First-principles data

Crystal  Space group  Functional  Unit cell volume (36 atoms) [Å³]
Ni6In2N  Fm-3m  PBEsol  422.5